First-principles data

Formula; Space group; Theory; Result
YRbCs2F6; C2/c; DFT-r2SCAN; "volume of the unit cell (Z = 4) 966.4 Å³; volume per atom 24.16 Å³"
Ti5Se4; I4/m; DFT-PBEsol; "volume of the unit cell 315.4 Å³; number of formula units Z 2; volume per atom 17.52 Å³"
Ga2CuAuTeSe3; Cm; HISS; volume of the unit cell (16 atoms) 387.2 Å³
delta′-niobium(III) nitride; -; DFT-HSE06; "volume of the unit cell (4 atoms) 41.79 Å³; volume per atom 10.45 Å³"
Ba2BiSbO5; P21; DFT-HSE06; volume of the unit cell (Z = 2) 332.4 Å³
Hf3V3C5N; P4/mmm; DFT-r2SCAN; volume of the unit cell (Z = 1) 130.3 Å³
ordered SnS1.75Se0.25; Pm; PBE+D3(BJ); "volume of the unit cell 275.3 Å³; number of atoms in the cell 12"
AuPd3Fe; Cmcm; EAM (force field); volume of the unit cell (20 atoms) 290.9 Å³
Cr3Te4; R-3; DFT-PBEsol; "volume of the unit cell (hexagonal axes) 912.4 Å³; number of formula units Z 6; volume per atom 21.72 Å³"
AlGaBAs3; Imm2; DFT-HSE06; "volume of the unit cell 235.2 Å³; number of formula units Z 2"
Zr5Sc5As6; Amm2; DFT-r2SCAN; "volume of the unit cell 624.6 Å³; number of atoms in the cell 32"
rock salt zirconium(IV) carbide; Fm-3m; PET-OMATPES (a learned potential that was trained on r2SCAN), at its own relaxed structure and not DFT's; "volume of the unit cell 104.7 Å³; number of atoms in the cell 8; volume per atom 13.09 Å³"
Cu2GeS2Se; Imm2; DFT-PBEsol; volume of the unit cell (Z = 2) 227.3 Å³
MgAgGa; Pnma; DFT-r2SCAN; "volume of the unit cell (Z = 4) 215.4 Å³; volume per atom 17.95 Å³"
Li3NaRbBr5; P21; DFT-PBE; "volume of the unit cell 632.0 Å³; number of formula units Z 2"
CdMgSSe; P4/mmm; WC; "volume of the unit cell 81.86 Å³; number of formula units Z 1"
PbIn2CdCl6; R3; DFT-PBEsol; "volume of the unit cell (hexagonal axes, Z = 3) 893.2 Å³; volume per atom 29.77 Å³"
A15 GaCr3; -; PBE+D3; "volume of the unit cell 94.00 Å³; number of formula units Z 2; volume per atom 11.75 Å³"
ZnCuY2As2O2; P-4m2; BEEF-vdW; "volume of the unit cell (8 atoms) 139.2 Å³; volume per atom 17.40 Å³"
sodium tetraselenophosphate; Pmn21; DFT-r2SCAN; volume of the unit cell (16 atoms) 479.3 Å³
ScKS2; R-3m; r2SCAN+rVV10; "volume of the unit cell (hexagonal axes, Z = 3) 272.2 Å³; volume per atom 22.68 Å³"
Ga4CaBa; Pmmm; DFT-PBE; "volume of the unit cell 160.1 Å³; number of formula units Z 1"
Ti3NiSi4; Pm; DFT-PBE; "volume of the unit cell 113.8 Å³; number of formula units Z 1; volume per atom 14.23 Å³"
CdPbTe2; I4/mcm; DFT-r2SCAN; "volume of the unit cell (Z = 4) 488.8 Å³; volume per atom 30.55 Å³"
IrOs3; Pmmn; DFT-r2SCAN; "volume of the unit cell 112.3 Å³; number of formula units Z 2"
In4Sb3Se; Pmm2; mBEEF; volume of the unit cell (Z = 1) 219.7 Å³
C15H14O3; Pc; r2SCAN+rVV10; volume of the unit cell (64 atoms) 560.0 Å³
TlGeTe3; P-31m; rev-vdW-DF2; "volume of the unit cell (10 atoms) 317.4 Å³; volume per atom 31.74 Å³"
HfMgHo2O6; P21/c; DFT-r2SCAN; volume of the unit cell (Z = 2) 239.0 Å³
half-Heusler VCoSn; F-43m; DFT-r2SCAN; volume of the unit cell (Z = 4) 191.3 Å³
Cr3Bi2O8; P63mc; r2SCAN+U; "volume of the unit cell 358.0 Å³; number of formula units Z 2"
SrTeF6; C2/m; DFT-PBEsol; "volume of the unit cell 353.5 Å³; number of atoms in the cell 16"